[r2SCAN] Zr2AgAl (I4/mmm): plasma energy = 4.66 eV, root-mean-square Fermi velocity = 4.59 ×10⁵ m/s, ρ0 × λ = 11.1 ×10⁻¹⁶ Ω m², ωp,min = 3.92 eV, ωp,max = 4.99 eV, ρλ along the most favorable axis = 9.51 ×10⁻¹⁶ Ω m²
[r²SCAN and r²SCAN+rVV10] SrTeSe2 (Pm): largest electro-optic tensor element rij = 67.9 pm/V, max. electro-optic FOM (n³r) = 2971 pm/V, largest electro-optic n³r normalised to the permittivity along the field = 98.2 pm/V
[r2SCAN] GaTi4P (P4/mcc): ε2^inter(0.5 eV) = 66, ε2^inter(0.75 eV) = 48, ε2^inter(1 eV) = 36, ε2^inter(1.25 eV) = 30, ε2^inter(1.5 eV) = 27, ε2^inter(2 eV) = 22
[r²SCAN+U+rVV10] K3Na3CoBr8 (R-3m): electric field gradient Vzz at K = -1.52 ×10²¹ V/m², electric field gradient asymmetry η at the potassium nucleus = 0.41, K quadrupolar coupling magnitude = 2.22 MHz, highest K NQR frequency = 1.14 MHz, electric field gradient Vzz at Na = 0.35 ×10²¹ V/m², electric field gradient asymmetry η at the sodium nucleus = 0.41
[r²SCAN+rVV10] YAgRbCl5 (C2/c): VB1–VB2 splitting = 0.08 eV
[r²SCAN+D4, with HSE06's ε∞] FeBaF4 (Cmc2_1): εs = 10.3
[r²SCAN with HSE06 band edges] Ga6Ca5O14 (Cmc2_1), interstitial Ca (Ca_i) (remark: further charges may be stable): E(+2/0) - E_VBM = 4.24 eV, E_CBM - E(+2/0) = 0.67 eV
[r2SCAN] CuSrCsF6 (Imma): conduction-band effective mass = 4.90 m₀
[r²SCAN+rVV10] TiLi2Rb2S4 (P4_2/mcm): Li quadrupolar coupling magnitude = 0.057 MHz, highest Li NQR frequency = 0.029 MHz, electric field gradient Vzz at Ti = 0.28 ×10²¹ V/m², electric field gradient asymmetry η at the titanium nucleus = 0.00, Ti quadrupolar coupling magnitude = 1.66 MHz, highest Ti NQR frequency = 0.356 MHz
[r2SCAN] Ru5WSc2B2 (P4/mbm): orbital-resolved DOS at EF for Sc 3d (eV⁻¹ per Sc atom) = 0.38, orbital-resolved DOS at EF for W 5d (eV⁻¹ per W atom) = 0.37, orbital-resolved DOS at EF for Ru 4d (eV⁻¹ per Ru atom) = 0.71, orbital-resolved DOS at EF for B 2p (eV⁻¹ per B atom) = 0.24
[r²SCAN+rVV10] UYCs2Se4 (P2/m): magnetic moment at the U site = 2.67 Bohr magnetons
[r²SCAN+U+rVV10] MnLiCl4 (P-1): ⟨V_Bader⟩(Li) = 3.5 Å^3, ⟨V_Bader⟩(Mn) = 9.7 Å^3, ⟨V_Bader⟩(Cl) = 28.6 Å^3
[r²SCAN+U] ZrMnO3 (R3c), at a temperature of 600 K: cubic anharmonic force as a percentage of the harmonic force at classical thermal displacements = 22, four-phonon share of heat-carrying phonon scattering in per cent = 14, coherence contribution to lattice thermal conductivity in percent = 19
[r²SCAN+rVV10] MoNb2O6 (P4_2/mnm): net spin moment = 0.00 μ_B/atom
[r2SCAN] AgYOS (Pcca): me*[010] = 1.2 m₀, electron effective mass along [001] = 1.4 m₀, electron effective mass along the a axis = 2.1 m₀
[HSE06] C16H28Cl2N4PdS2 (P-1): calculated Eg^dir = 4.21 eV, calculated Eg (with SOC) = 4.18 eV